Computed values

compound	symmetry	system	functional	remark	result
GaAs	-	W migration by the interstitial mechanism, zinc-blende, charge +2, unpaired electrons: 2	RPA+ on HSE06's orbitals	The search reached its limit of time before it had tried every likely hop, so a lower path is likelier than usual; If the spin changes on the way, to 4 unpaired electrons, the barrier in r2SCAN could be as low as 1.17 eV; If the spin changes on the way, to 4 unpaired electrons, the barrier in HSE06 could be as low as 1.24 eV	migration barrier (in all three dimensions) 1.64 eV
Pt2SeI2	#141	-	HSE06	-	theoretical band gap 1.9 eV